DFT results

EAM (force field) run on PtPd2Cu9 (P4/mmm) finished: unit cell volume (Z = 1) = 148.3 Å³, volume per atom = 12.36 Å³
DFT (r2SCAN) run on AcNbO4 (P2/c, No. 13) finished: unit cell volume = 177.1 Å³, number of atoms in the cell = 12
PET-OMat-S (machine-learned potential) run on TaCu2 (P6_3/mmc, No. 194) finished: unit cell volume (6 atoms) = 85.06 Å³, volume per atom = 14.18 Å³
DFT-PBEsol run on LaNi2AsN (Cmcm) finished: unit cell volume (Z = 4) = 283.9 Å³
hybrid DFT (HSE06) run on Cs2SrSnCl6 (Fm-3m) finished: unit cell volume (Z = 4) = 1453 Å³
DFT (r2SCAN) run on CaMg3SiN4 (I4_1/a, No. 88) finished: unit cell volume = 1735 Å³, number of atoms in the cell = 144, volume per atom = 12.05 Å³
OFR2 run on LaYIrPd (F-43m, No. 216) finished: unit cell volume = 345.9 Å³, number of atoms in the cell = 16
hybrid DFT (HSE06) run on K2PbW2O8 (R-3m, No. 166) finished: unit cell volume (hexagonal axes, Z = 3) = 678.1 Å³, volume per atom = 17.39 Å³
r²SCAN+rVV10 run on (NH4)2S (Fm-3m, No. 225) finished: unit cell volume (Z = 4) = 423.7 Å³
r²SCAN+U+rVV10 run on TiCl3 (C2/c) finished: unit cell volume = 773.8 Å³, number of atoms in the cell = 32
BEEF-vdW run on Tl2HfZrS4Cl2 (Pm, No. 6) finished: unit cell volume = 279.5 Å³, number of formula units Z = 1
hybrid DFT (HSE06) run on V2Sn (I4/mmm) finished: unit cell volume (6 atoms) = 92.53 Å³
MACE-MPA-0 (machine-learned potential) run on W2MoSi6 (C2/m) finished: unit cell volume = 243.5 Å³, number of formula units Z = 2, volume per atom = 13.53 Å³
rigid-ion Morse (force field) run on tetragonal SrTiO3 (I4/mcm) (remark: doubtful) finished: unit cell volume (Z = 4) = 241.4 Å³
PET-OMAD-S (machine-learned potential) run on Ti2Ni (I4/mmm, No. 139) finished: unit cell volume = 84.47 Å³, number of atoms in the cell = 6
SCAN run on Li2Pt3B (P4_332, No. 212) finished: unit cell volume (Z = 4) = 305.5 Å³
DFT-PBE run on CuBr-V finished: unit cell volume = 339.6 Å³, number of atoms in the cell = 16
rVV10 run on NiSe2 (P6_3/mmc, No. 194) finished: unit cell volume = 119.1 Å³, number of atoms in the cell = 6
PET-OMat-S+D3(BJ) (machine-learned potential) run on C4H9NO4Se (Pc, No. 7) finished: unit cell volume (Z = 2) = 366.7 Å³
SevenNet-0 (machine-learned potential) run on FeCoPd4Ni5 (Cm) finished: unit cell volume = 279.4 Å³, number of formula units Z = 2
DFT-PBE run on D022 NbPd3 finished: unit cell volume (8 atoms) = 124.6 Å³
PET-OMat-S (machine-learned potential) run on SiGe7 (P-43m) finished: unit cell volume (8 atoms) = 187.4 Å³, volume per atom = 23.42 Å³
r²SCAN+SOC run on SrYPt2Zn (F222, No. 22) finished: unit cell volume = 457.1 Å³, number of atoms in the cell = 20
DFT (r2SCAN) run on BSi2Sb (I-42d) finished: unit cell volume = 296.0 Å³, number of formula units Z = 4, volume per atom = 18.50 Å³
DFT-PBEsol run on NiAuAgIn2 (P3m1, No. 156) finished: unit cell volume (5 atoms) = 92.83 Å³, volume per atom = 18.57 Å³
PBEsol+D3(BJ)-ATM run on Cs2NaInH6 (Fm-3m) finished: unit cell volume = 631.8 Å³, number of atoms in the cell = 40
GFN1-xTB (tight binding) run on CSi11 (R3) finished: unit cell volume (hexagonal axes) = 712.4 Å³, number of atoms in the cell = 36
DFT-PBEsol run on SrLaScO4 (I4mm, No. 107) finished: unit cell volume (Z = 2) = 199.8 Å³
DFT (LDA) run on Mg4GaPb (P4/mmm, No. 123) finished: unit cell volume (6 atoms) = 140.7 Å³
PET-OMat-S (machine-learned potential) run on B20 NiSi (P213) finished: unit cell volume = 91.41 Å³, number of formula units Z = 4
DFT-PBEsol run on Mg3ZnO4 (P4/mmm, No. 123) finished: unit cell volume = 75.57 Å³, number of formula units Z = 1
DFT-PBEsol run on Al2O3 (Cmc2_1, No. 36) finished: unit cell volume = 265.7 Å³, number of formula units Z = 4, volume per atom = 13.29 Å³